scheelite strontium tungstate in I41/a / AFQMC on cohesion (with the RPA's size correction) / AFQMC cohesive energy: 6.41 eV atom⁻¹ / proportion of the cohesion energy arising from correlation effects: 43 %
Mg3MoO6 in R3 / AFQMC on cohesion (with the RPA's size correction) / AFQMC cohesive energy: 5.36 eV atom⁻¹ / proportion of the cohesion energy arising from correlation effects: 43 %